We ran r²SCAN with HSE06 band edges on Ga on Cd's site in CdGa4As4Se in R3m (in the growth that favours it most) and found that its defect formation energy of the +1 charge state for E$_F$ at the valence band edge is -0.61 eV, its defect formation energy of the 0 charge state for E$_F$ at the valence band edge is 0.49 eV and its defect formation energy of the -1 charge state for E$_F$ at the valence band edge is 2.37 eV.

We ran r²SCAN with HSE06 band edges on Cl on the S site (Cl$_{\mathrm{S}}$) in paracostibite CoSbS (Δμ at the growth limit of lowest defect ΔH$_f$) (remark: further charges may be stable) and found that its defect formation energy of the +1 charge state for E$_F$ at the valence band edge is 1.03 eV and its defect formation energy of the 0 charge state for E$_F$ at the valence band edge is 2.01 eV.

We ran r²SCAN with HSE06 band edges on C on the N site (C$_{\mathrm{N}}$) in Si$_2$ON$_2$ in Cmc2$_1$ (Δμ at the growth limit of lowest defect ΔH$_f$) and found that its defect formation energy of the +1 charge state for E$_F$ at the valence band edge is 1.56 eV, its defect formation energy of the 0 charge state for E$_F$ at the valence band edge is 1.89 eV and its defect formation energy of the -1 charge state for E$_F$ at the valence band edge is 4.68 eV.

We ran r²SCAN with HSE06 band edges on Li on Cd's site in Cd3O2S in Cc (site 4a at 0.06 0.4 0.04, in the growth that favours it most) and found that its defect formation energy of the +1 charge state for E$_F$ at the valence band edge is 2.78 eV, its defect formation energy of the 0 charge state for E$_F$ at the valence band edge is 2.20 eV and its defect formation energy of the -1 charge state for E$_F$ at the valence band edge is 2.38 eV.

When O on the S site (O$_{\mathrm{S}}$) in r-BS in R-3m (Δμ at the growth limit of lowest defect ΔH$_f$) is calculated with r²SCAN+rVV10 with HSE06 band edges, the defect formation energy of the 0 charge state for E$_F$ at the valence band edge is 1.99 eV, the defect formation energy of the -1 charge state for E$_F$ at the valence band edge is 4.31 eV and the defect formation energy of the -2 charge state for E$_F$ at the valence band edge is 8.20 eV.

When a Se-site vacancy (V$_{\mathrm{Se}}$) in ZnY$_2$Se$_4$ in Fd-3m (Δμ at the growth limit of lowest defect ΔH$_f$) is calculated with r²SCAN+rVV10 with HSE06 band edges (remark: further charges may be stable), the defect formation energy of the +2 charge state for E$_F$ at the valence band edge is -0.46 eV, the defect formation energy of the +1 charge state for E$_F$ at the valence band edge is 0.54 eV and the defect formation energy of the 0 charge state for E$_F$ at the valence band edge is 1.59 eV.

We ran r²SCAN with HSE06 band edges on a Ba-site vacancy (V$_{\mathrm{Ba}}$) in Ba$_3$BO$_3$As in P6$_3$/mmc (Wyckoff 4f, x = 1/3, y = 2/3, z = 0.6, chemical potentials most favourable to this defect) (remark: further charges may be stable) and found that its defect formation energy of the -1 charge state for E$_F$ at the valence band edge is 2.26 eV and its defect formation energy of the -2 charge state for E$_F$ at the valence band edge is 2.87 eV.

When Cl on the S site (Cl$_{\mathrm{S}}$) in orthorhombic SiS$_2$ in Ibam (Δμ at the growth limit of lowest defect ΔH$_f$) is calculated with r²SCAN+rVV10 with HSE06 band edges, the defect formation energy of the +1 charge state for E$_F$ at the valence band edge is -0.15 eV, the defect formation energy of the 0 charge state for E$_F$ at the valence band edge is 1.85 eV and the defect formation energy of the -1 charge state for E$_F$ at the valence band edge is 4.74 eV.

We ran r²SCAN+rVV10 with HSE06 band edges on In vacancy in BiInTe2 in R3m (in the growth that favours it most) (remark: The perfect crystal gains by a distortion that a defect or a carrier set off in another calculation, so it is probably unstable at 0 K, and these numbers are for the undistorted form; Its formation energy is below zero at every Fermi level, so either the crystal takes up this defect in bulk, or a competing phase that would limit it isn't listed) and found that its defect formation energy of the 0 charge state for E$_F$ at the valence band edge is -0.56 eV and its defect formation energy of the -1 charge state for E$_F$ at the valence band edge is -0.56 eV.

We ran r²SCAN with HSE06 band edges on Al on Zn's site in Zn2Sn2AsP3 in C2 (in the growth that favours it most) and found that its defect formation energy of the +1 charge state for E$_F$ at the valence band edge is -0.44 eV, its defect formation energy of the 0 charge state for E$_F$ at the valence band edge is 0.95 eV and its defect formation energy of the -1 charge state for E$_F$ at the valence band edge is 3.11 eV.

We ran r²SCAN with HSE06 band edges on an interstitial H atom (H$_{\mathrm{i}}$) in BiMg$_3$N in Pm-3m (Δμ at the growth limit of lowest defect ΔH$_f$) and found that its defect formation energy of the +1 charge state for E$_F$ at the valence band edge is 0.80 eV, its defect formation energy of the 0 charge state for E$_F$ at the valence band edge is 2.06 eV and its defect formation energy of the -1 charge state for E$_F$ at the valence band edge is 3.44 eV.

When F vacancy in YOF in P21/c (in the growth that favours it most) is calculated with r²SCAN with HSE06 band edges (remark: further charges may be stable), the defect formation energy of the +1 charge state for E$_F$ at the valence band edge is -3.74 eV and the defect formation energy of the -1 charge state for E$_F$ at the valence band edge is 5.96 eV.